Computed values

r2SCAN+rVV10 gives KNa2BS3 (Pmmn) a field gradient Vzz (K) of -2.12 ×10²¹ V/m², a field gradient's asymmetry (K) of 0.30, a quadrupole coupling size (K) of 3.09 MHz, a highest NQR line (K) of 1.57 MHz, a field gradient Vzz (Na) of 0.80 ×10²¹ V/m² and a field gradient's asymmetry (Na) of 0.10.
DFT (r2SCAN) gives VRh2Zn (P4/mmm) a field gradient Vzz (V) of 0.49 ×10²¹ V/m², a field gradient's asymmetry (V) of 0.00, a quadrupole coupling size (V) of 0.622 MHz, a highest NQR line (V) of 0.133 MHz, a field gradient Vzz (Rh) of -4.95 ×10²¹ V/m² and a field gradient's asymmetry (Rh) of 0.06.
r2SCAN+rVV10 predicts that CrSnSe3 (P21/m) has a field gradient Vzz (Cr) of -0.60 ×10²¹ V/m², a field gradient's asymmetry (Cr) of 0.55, a quadrupole coupling size (Cr) of 2.18 MHz, a highest NQR line (Cr) of 1.14 MHz, a field gradient Vzz (Sn) of -4.48 ×10²¹ V/m² and a field gradient's asymmetry (Sn) of 0.57.
r2SCAN+U gives K2Na2NpO4 (C2/m) a field gradient Vzz (K) of 4.06 ×10²¹ V/m², a field gradient's asymmetry (K) of 0.63, a quadrupole coupling size (K) of 5.92 MHz, a highest NQR line (K) of 3.15 MHz, a field gradient Vzz (Na) of -1.69 ×10²¹ V/m² and a field gradient's asymmetry (Na) of 0.93.
DFT (r2SCAN) gives Ag2GaAl6 (Immm) a field gradient Vzz (Ag) of -0.86 ×10²¹ V/m², a field gradient's asymmetry (Ag) of 0.53, a field gradient Vzz (Ga) of 2.32 ×10²¹ V/m², a field gradient's asymmetry (Ga) of 0.17, a quadrupole coupling size (Ga) of 9.58 MHz and a highest NQR line (Ga) of 4.82 MHz.
r2SCAN+rVV10 gives Cs2YbCl4 (I4/mmm) a field gradient Vzz (Cs) of -2.26 ×10²¹ V/m², a field gradient's asymmetry (Cs) of 0.00, a quadrupole coupling size (Cs) of 0.188 MHz and a highest NQR line (Cs) of 0.040 MHz.
DFT (r2SCAN) gives La3Ni2IrZn3 (P-62m) a field gradient Vzz (La) of 8.07 ×10²¹ V/m², a field gradient's asymmetry (La) of 0.50, a quadrupole coupling size (La) of 40.2 MHz, a highest NQR line (La) of 8.39 MHz, a field gradient Vzz (Ni) of 5.44 ×10²¹ V/m² and a field gradient's asymmetry (Ni) of 0.00.
DFT (r2SCAN) predicts that inverse perovskite LiSrH3 has a field gradient Vzz (Li) of 0.00 ×10²¹ V/m², a field gradient Vzz (Sr) of 0.00 ×10²¹ V/m², a field gradient Vzz (H) of 0.174 ×10²¹ V/m², a field gradient's asymmetry (H) of 0.00, a quadrupole coupling size (H) of 0.012 MHz and a highest NQR line (H) of 0.009 MHz.
DFT (r2SCAN) predicts that marcasite-type OsP2 has a field gradient Vzz (P) of -7.25 ×10²¹ V/m² and a field gradient's asymmetry (P) of 0.56.
DFT (r2SCAN) predicts that Y3PdPtAgIn3 (P-6) has a field gradient Vzz (Ag) of 5.61 ×10²¹ V/m², a field gradient's asymmetry (Ag) of 0.00, a field gradient Vzz (In) of -10.7 ×10²¹ V/m², a field gradient's asymmetry (In) of 0.38, a quadrupole coupling size (In) of 200 MHz and a highest NQR line (In) of 32.9 MHz.
DFT (r2SCAN) predicts that NaLi2AlH6 (R3) has a field gradient Vzz (Na) of 0.70 ×10²¹ V/m², a field gradient's asymmetry (Na) of 0.00, a quadrupole coupling size (Na) of 1.76 MHz, a highest NQR line (Na) of 0.882 MHz, a field gradient Vzz (Al) of 0.009 ×10²¹ V/m² and a field gradient's asymmetry (Al) of 0.00.
DFT (r2SCAN) gives Ca2Ga2Sn2O9 (Pbcn) a field gradient Vzz (Ca) of 1.40 ×10²¹ V/m², a field gradient's asymmetry (Ca) of 0.92, a quadrupole coupling size (Ca) of 1.38 MHz, a highest NQR line (Ca) of 0.268 MHz, a field gradient Vzz (Ga) of 2.79 ×10²¹ V/m² and a field gradient's asymmetry (Ga) of 0.85.
r2SCAN+rVV10 predicts that K2CdGeTe4 (I-42m) has a field gradient Vzz (Ge) of -0.61 ×10²¹ V/m², a field gradient's asymmetry (Ge) of 0.00, a quadrupole coupling size (Ge) of 2.89 MHz, a highest NQR line (Ge) of 0.481 MHz, a field gradient Vzz (Te) of 51.1 ×10²¹ V/m² and a field gradient's asymmetry (Te) of 0.61.
DFT (r2SCAN) gives Er(SeO3)F (P2_1/c) a field gradient Vzz (Se) of -36.4 ×10²¹ V/m², a field gradient's asymmetry (Se) of 0.20, a field gradient Vzz (F) of 3.58 ×10²¹ V/m² and a field gradient's asymmetry (F) of 0.58.
r2SCAN+U gives CaLa2MnO6 (R-3) a field gradient Vzz (O) of 4.77 ×10²¹ V/m², a field gradient's asymmetry (O) of 0.64, a quadrupole coupling size (O) of 2.95 MHz and a highest NQR line (O) of 0.829 MHz.
DFT (r2SCAN) predicts that phase III Na2SO4 has a field gradient Vzz (S) of -0.54 ×10²¹ V/m², a field gradient's asymmetry (S) of 0.47, a quadrupole coupling size (S) of 0.910 MHz and a highest NQR line (S) of 0.472 MHz.
DFT (r2SCAN) predicts that Gd4BC2Br3 (P2_1/m) has a field gradient Vzz (B) of -1.26 ×10²¹ V/m², a field gradient's asymmetry (B) of 0.48, a quadrupole coupling size (B) of 1.23 MHz and a highest NQR line (B) of 0.639 MHz.
DFT (r2SCAN) gives BaBe2Si2O7 (Pmn21) a field gradient Vzz (Ba) of -3.94 ×10²¹ V/m², a field gradient's asymmetry (Ba) of 0.46, a quadrupole coupling size (Ba) of 22.5 MHz, a highest NQR line (Ba) of 11.6 MHz, a field gradient Vzz (Be) of -0.23 ×10²¹ V/m² and a field gradient's asymmetry (Be) of 0.48.
r2SCAN+U gives Na2VSiO4(CO3) (P2_1/m) a field gradient Vzz (Na) of 1.42 ×10²¹ V/m², a field gradient's asymmetry (Na) of 0.74, a quadrupole coupling size (Na) of 3.56 MHz, a highest NQR line (Na) of 1.94 MHz, a field gradient Vzz (V) of 7.47 ×10²¹ V/m² and a field gradient's asymmetry (V) of 0.59.
DFT (r2SCAN) gives KDA (KH2AsO4) (I-42d) a field gradient Vzz (K) of -0.46 ×10²¹ V/m², a field gradient's asymmetry (K) of 0.00, a quadrupole coupling size (K) of 0.674 MHz, a highest NQR line (K) of 0.337 MHz, a field gradient Vzz (H) of 0.42 ×10²¹ V/m² and a field gradient's asymmetry (H) of 0.20.
DFT (r2SCAN) predicts that MgFeGe (Pnma) has a field gradient Vzz (Ge) of 5.47 ×10²¹ V/m², a field gradient's asymmetry (Ge) of 0.84, a quadrupole coupling size (Ge) of 25.9 MHz and a highest NQR line (Ge) of 4.06 MHz.
DFT (r2SCAN) gives Cu3AsSe2S2 (Fmm2) a field gradient Vzz (S) of 17.3 ×10²¹ V/m², a field gradient's asymmetry (S) of 0.00, a quadrupole coupling size (S) of 29.1 MHz and a highest NQR line (S) of 14.5 MHz.
r2SCAN+rVV10 gives C13H13ClCuN2O3 (P-1) a field gradient Vzz (Cu) of -10.1 ×10²¹ V/m², a field gradient's asymmetry (Cu) of 0.28, a quadrupole coupling size (Cu) of 53.8 MHz, a highest NQR line (Cu) of 27.2 MHz, a field gradient Vzz (Cl) of 10.2 ×10²¹ V/m² and a field gradient's asymmetry (Cl) of 0.61.
DFT (r2SCAN) predicts that Ba5Sn2As (I4/mcm) has a field gradient Vzz (Sn) of 19.1 ×10²¹ V/m², a field gradient's asymmetry (Sn) of 0.29, a field gradient Vzz (As) of 2.85 ×10²¹ V/m², a field gradient's asymmetry (As) of 0.00, a quadrupole coupling size (As) of 21.4 MHz and a highest NQR line (As) of 10.7 MHz.
DFT (r2SCAN) gives CaAu3Ga3 (P2_1/m) a field gradient Vzz (Ca) of 1.70 ×10²¹ V/m², a field gradient's asymmetry (Ca) of 0.57, a quadrupole coupling size (Ca) of 1.68 MHz and a highest NQR line (Ca) of 0.348 MHz.
DFT (r2SCAN) gives CaCe2Se2F4 (I4/mmm) a field gradient Vzz (F) of 1.01 ×10²¹ V/m² and a field gradient's asymmetry (F) of 0.64.
DFT (r2SCAN) gives Cu2CdSiSe3S (Cm) a field gradient Vzz (Cu) of -1.41 ×10²¹ V/m², a field gradient's asymmetry (Cu) of 0.35, a quadrupole coupling size (Cu) of 7.53 MHz, a highest NQR line (Cu) of 3.84 MHz, a field gradient Vzz (Cd) of 6.74 ×10²¹ V/m² and a field gradient's asymmetry (Cd) of 0.11.
DFT (r2SCAN) gives Ga2(SeO3)3 (P6_3/m) a field gradient Vzz (Ga) of -0.56 ×10²¹ V/m², a field gradient's asymmetry (Ga) of 0.00, a quadrupole coupling size (Ga) of 2.30 MHz, a highest NQR line (Ga) of 1.15 MHz, a field gradient Vzz (Se) of -34.9 ×10²¹ V/m² and a field gradient's asymmetry (Se) of 0.07.
r2SCAN+rVV10 predicts that RbPSe3 (P3121) has a field gradient Vzz (Rb) of 1.46 ×10²¹ V/m², a field gradient's asymmetry (Rb) of 0.73, a quadrupole coupling size (Rb) of 4.73 MHz, a highest NQR line (Rb) of 2.56 MHz, a field gradient Vzz (P) of 3.29 ×10²¹ V/m² and a field gradient's asymmetry (P) of 0.55.
DFT (r2SCAN) gives V6IrPd (Pm-3) a field gradient Vzz (V) of -1.91 ×10²¹ V/m², a field gradient's asymmetry (V) of 0.47, a quadrupole coupling size (V) of 2.41 MHz, a highest NQR line (V) of 0.504 MHz, a field gradient Vzz (Ir) of 0.00 ×10²¹ V/m² and a field gradient Vzz (Pd) of 0.00 ×10²¹ V/m².
r2SCAN+rVV10 gives C12H18NiO4 (P-1) a field gradient Vzz (Ni) of -18.9 ×10²¹ V/m², a field gradient's asymmetry (Ni) of 0.46, a quadrupole coupling size (Ni) of 74.1 MHz and a highest NQR line (Ni) of 38.3 MHz.
DFT (r2SCAN) gives TiPdAg2 (P4mm) a field gradient Vzz (Ti) of 1.72 ×10²¹ V/m², a field gradient's asymmetry (Ti) of 0.00, a quadrupole coupling size (Ti) of 10.3 MHz, a highest NQR line (Ti) of 2.21 MHz, a field gradient Vzz (Pd) of 0.69 ×10²¹ V/m² and a field gradient's asymmetry (Pd) of 0.00.